DFT results

Ba2HfS4 (I4/mmm) was studied in r²SCAN+rVV10, where its m*_DOS,e equals 0.91 m₀, its m*e along the lightest axis equals 0.19 m₀, its vertical energy gap from the conduction band edge to the next band up equals 1.02 eV, its density of states effective mass of holes mdh equals 2.22 m₀, its mh* along the lightest direction equals 0.56 m₀ and its hole effective mass in the heaviest direction equals 1.74 m₀.